Calculated properties

1. ZnZr3 [P-6m2]: DFT (LDA) unit cell volume (4 atoms) 79.78 Å³
2. Sr2CuNiN2 [P2_1/m]: DFT-r2SCAN cell volume V (Z = 2) 217.0 Å³
3. cubic Cs2HfBr6: DFT-PBEsol cell volume (Z = 4) 1255 Å³
4. KYHgSe3 [Cmcm]: r²SCAN+rVV10 unit cell volume 672.5 Å³, number of atoms in the cell 24, volume per atom 28.02 Å³
5. ReB2 [P63/mmc]: DFT-PBEsol unit cell volume (12 atoms) 105.7 Å³, volume per atom 8.812 Å³
6. NbMo2In9 [Fmmm]: r²SCAN+D3(BJ)-ATM unit cell volume (Z = 4) 965.1 Å³
7. tolbachite (CuCl2) [C2/m]: r²SCAN+rVV10 volume of the conventional unit cell (Z = 2) 126.4 Å³
8. Zn4SnGeO8 [F-43m]: DFT-r2SCAN unit cell volume 612.7 Å³, number of formula units Z 4
9. NpGaGe [Cc]: DFT-r2SCAN volume of the unit cell 259.3 Å³, number of atoms in the cell 12, volume per atom 21.61 Å³
10. PtVO4 [Pc]: r²SCAN+U unit cell volume (12 atoms) 122.8 Å³
11. Ba2Sr2Ti2Se5S3 [P1]: MACE-MPA-0 (machine-learned potential) unit-cell volume 431.5 Å³, number of atoms in the cell 14
12. LiPdO6Cl [P312]: RPBE volume of the conventional unit cell 102.9 Å³, number of atoms in the cell 9
13. RhCd [P2_13]: HSE03 volume of the conventional unit cell (8 atoms) 135.2 Å³, volume per atom 16.90 Å³
14. wurtzite BP: DFT (LDA) unit cell volume 45.30 Å³, number of formula units Z 2
15. MoPd3 [R-3m]: r²SCAN+rVV10 unit cell volume (hexagonal axes, 12 atoms) 177.6 Å³, volume per atom 14.80 Å³
16. Mg6HgH12 [R-3]: DFT-r2SCAN unit cell volume (hexagonal axes, Z = 3) 683.4 Å³, volume per atom 11.99 Å³